Computed values

1. CuInAl4Se8 (space group C2): r2SCAN copper phonon band centre 109 cm^-1, indium phonon band centre 124 cm^-1, aluminum phonon band centre 309 cm^-1, selenium phonon band centre 149 cm^-1
2. galena (lead(II) sulfide): r²SCAN+rVV10 lead phonon band centre 60 cm^-1, sulfur phonon band centre 165 cm^-1